Formula & Space group & System & Theory & Remark & Result \\
\hline
Ca2Ag17 & R-3m & (01-12) slab & r2SCAN & - & surface energy per unit area 0.92 J m⁻² \\
Tl2MnBr4 & P21/m & - & r²SCAN+U+rVV10 & - & average atomic basin volume of thallium from Bader analysis 32.0 Å3; average atomic basin volume of manganese from Bader analysis 14.3 Å3; average atomic basin volume of bromine from Bader analysis 38.0 Å3 \\
InAlRuO6 & P-31c & - & r2SCAN & - & average second-order on-site IFC of In atoms 188 N/m; average second-order on-site IFC of Al atoms 275 N/m; average second-order on-site IFC of Ru atoms 605 N/m; average second-order on-site IFC of O atoms 225 N/m \\
MnGa2S4 & I-42m & - & r2SCAN & - & principal component of the electric field gradient at the manganese site -2.84 ×10²¹ V/m²; asymmetry parameter of the electric field gradient at Mn 0.01; magnitude of the Mn quadrupole coupling constant 22.7 MHz; highest Mn NQR frequency 6.81 MHz; principal component of the electric field gradient at the gallium site 0.47 ×10²¹ V/m²; asymmetry parameter of the electric field gradient at Ga 0.07 \\
Y6P2SeS3 & C2/m & - & r2SCAN & - & elastic modulus c44 92.1 GPa; elastic modulus c55 48.8 GPa; elastic modulus c66 44.7 GPa; elastic modulus c15 21.6 GPa; elastic modulus c25 -11.3 GPa; elastic modulus c35 -8.3 GPa \\
Sr2ZnSbP & Cmc21 & - & r2SCAN & signs depend on the cell's orientation & SHG tensor component d31 18.4 pm/V; SHG tensor component d33 -10.0 pm/V; SHG tensor component d32 -9.08 pm/V \\
CaHgSn2As4 & I-4 & - & HSE06 & - & calculated Eg 0.42 eV \\
GaAs & - & S–Mg complex (S_{As}–Mg_{Ga}) & HSE06 & - & binding energy of the complex (positive means attraction) for Mg_{Ga}^-1 + S_{As}^+1 ⇌ (Mg_{Ga}–S_{As})^0 0.83 eV \\